Calculated properties

crystal  symmetry  theory  result
InGa2CrS6  C2/c  r2SCAN  electron density of states mass 3.9 m_e; effective density of conduction states at 300 K 2e+20 per cm³; distance to the next conduction band of its spin 0.14 eV; hole mass 1.9 m_e; hole density of states mass 5.9 m_e; effective density of valence states at 300 K 3.6e+20 per cm³
LiTiIrSi  F-43m  r2SCAN  electron density of states mass 1.5 m_e; effective density of conduction states at 300 K 4.5e+19 per cm³; distance to the next conduction band 0.79 eV; hole mass 0.99 m_e; hole density of states mass 4.4 m_e; effective density of valence states at 300 K 2.3e+20 per cm³
Li2SrRu2O7  I4/mmm  r2SCAN  electron density of states mass 1.2 m_e; effective density of conduction states at 300 K 3.4e+19 per cm³; distance to the next conduction band of its spin 0.00 eV; hole mass 1.8 m_e; hole density of states mass 5.6 m_e; effective density of valence states at 300 K 3.3e+20 per cm³
Rb2NpI2Br4  C2/m  r2SCAN+rVV10  electron density of states mass 16 m_e; effective density of conduction states at 300 K 1.6e+21 per cm³; distance to the next conduction band of its spin 0.00 eV; hole mass 2.5 m_e; hole density of states mass 3.5 m_e; effective density of valence states at 300 K 1.7e+20 per cm³